First-principles data

Formula & Symmetry & Theory & Result \\
\hline
AuSr$_2$O$_2$F & R$\bar{3}$m, no. 166 & r2SCAN + spin-orbit coupling & hole-band spin splitting 0.00 meV; α (VB spin splitting) 0.00 eV Å; conduction-band spin splitting 0.00 meV; coefficient α of the linear-in-k spin splitting in the conduction band 0.00 eV Å \\
TiAg$_2$TeO$_6$ & R3, no. 146 & r2SCAN + spin-orbit coupling & hole-band spin splitting 12 meV; conduction-band spin splitting 0.00 meV \\
V$_3$KO$_8$ & P2$_1$/m, no. 11 & r2SCAN + spin-orbit coupling & hole-band spin splitting 0.00 meV; α (VB spin splitting) 0.00 eV Å; conduction-band spin splitting 0.00 meV; coefficient α of the linear-in-k spin splitting in the conduction band 0.00 eV Å \\
BaTa2O6 & Pmma & r2SCAN + spin-orbit coupling & hole-band spin splitting 0.00 meV; α (VB spin splitting) 0.00 eV Å; conduction-band spin splitting 0.00 meV; coefficient α of the linear-in-k spin splitting in the conduction band 0.00 eV Å \\
YSbBr6 & C2 & r2SCAN + spin-orbit coupling & hole-band spin splitting 54 meV; conduction-band spin splitting 120 meV \\
V4Rh5Sb5 & I-4 & r2SCAN + spin-orbit coupling & hole-band spin splitting 0.00 meV; α (VB spin splitting) 0.07 eV Å; conduction-band spin splitting 0.00 meV \\
Al$_2$HgCl$_8$ & C2/c, no. 15 & r2SCAN + spin-orbit coupling & hole-band spin splitting 0.00 meV; α (VB spin splitting) 0.00 eV Å; conduction-band spin splitting 0.00 meV; coefficient α of the linear-in-k spin splitting in the conduction band 0.00 eV Å \\
Rb2Pd3Se4 & Fmmm & r2SCAN + spin-orbit coupling & hole-band spin splitting 0.00 meV; α (VB spin splitting) 0.00 eV Å; conduction-band spin splitting 0.00 meV; coefficient α of the linear-in-k spin splitting in the conduction band 0.00 eV Å \\
Cs$_2$GeSe$_3$ & C2/m, no. 12 & r2SCAN + spin-orbit coupling & hole-band spin splitting 0.00 meV; α (VB spin splitting) 0.00 eV Å; conduction-band spin splitting 0.00 meV; coefficient α of the linear-in-k spin splitting in the conduction band 0.00 eV Å \\
C$_{14}$H$_{12}$O$_8$S$_4$ & P$\bar{1}$, no. 2 & r2SCAN + spin-orbit coupling & hole-band spin splitting 0.00 meV; α (VB spin splitting) 0.00 eV Å; conduction-band spin splitting 0.00 meV; coefficient α of the linear-in-k spin splitting in the conduction band 0.00 eV Å \\
In2Te2Se & Cc & r2SCAN + spin-orbit coupling & hole-band spin splitting 0.00 meV; α (VB spin splitting) 0.27 eV Å; conduction-band spin splitting 8 meV; coefficient α of the linear-in-k spin splitting in the conduction band 0.46 eV Å \\
C$_{10}$H$_{11}$BrO & P2$_1$, no. 4 & r2SCAN + spin-orbit coupling & hole-band spin splitting 1 meV; conduction-band spin splitting 1 meV \\
SrScO$_4$B & Pnma, no. 62 & r2SCAN + spin-orbit coupling & hole-band spin splitting 0.00 meV; α (VB spin splitting) 0.00 eV Å; conduction-band spin splitting 0.00 meV; coefficient α of the linear-in-k spin splitting in the conduction band 0.00 eV Å \\
CaKBO$_3$ & C2/m, no. 12 & r2SCAN + spin-orbit coupling & hole-band spin splitting 0.00 meV; α (VB spin splitting) 0.00 eV Å; conduction-band spin splitting 0.00 meV; coefficient α of the linear-in-k spin splitting in the conduction band 0.00 eV Å \\
ThCeSr$_2$P$_4$ & P2/m, no. 10 & r2SCAN + spin-orbit coupling & hole-band spin splitting 0.00 meV; α (VB spin splitting) 0.00 eV Å; conduction-band spin splitting 0.00 meV; coefficient α of the linear-in-k spin splitting in the conduction band 0.00 eV Å \\
BiBeF5 & C2/c & r2SCAN + spin-orbit coupling & hole-band spin splitting 0.00 meV; α (VB spin splitting) 0.00 eV Å; conduction-band spin splitting 0.00 meV; coefficient α of the linear-in-k spin splitting in the conduction band 0.00 eV Å \\